- AgGa (R-3m): r2SCAN Ag 4d PDOS at E<sub>F</sub> (states/eV/Ag atom) 0.040, Ga 4s PDOS at E<sub>F</sub> (states/eV/Ga atom) 0.079, Ga 4p PDOS at E<sub>F</sub> (states/eV/Ga atom) 0.28
- Rb<sub>2</sub>InSb<sub>2</sub> (C2/m): r2SCAN+rVV10 In 5s PDOS at E<sub>F</sub> (states/eV/In atom) 0.11, In 5p PDOS at E<sub>F</sub> (states/eV/In atom) 0.15, Sb 5s PDOS at E<sub>F</sub> (states/eV/Sb atom) 0.017, Sb 5p PDOS at E<sub>F</sub> (states/eV/Sb atom) 0.50
- YScGa<sub>6</sub> (P-6m2): r2SCAN Y 4d PDOS at E<sub>F</sub> (states/eV/Y atom) 0.36, Sc 3d PDOS at E<sub>F</sub> (states/eV/Sc atom) 0.55, Ga 4s PDOS at E<sub>F</sub> (states/eV/Ga atom) 0.034, Ga 4p PDOS at E<sub>F</sub> (states/eV/Ga atom) 0.17
- La2NiAu3Ga4 (P-4m2): r2SCAN La 5d PDOS at E<sub>F</sub> (states/eV/La atom) 0.88, La 4f PDOS at E<sub>F</sub> (states/eV/La atom) 0.089, Ni 3d PDOS at E<sub>F</sub> (states/eV/Ni atom) 0.79, Au 5d PDOS at E<sub>F</sub> (states/eV/Au atom) 0.11, Ga 4s PDOS at E<sub>F</sub> (states/eV/Ga atom) 0.039, Ga 4p PDOS at E<sub>F</sub> (states/eV/Ga atom) 0.48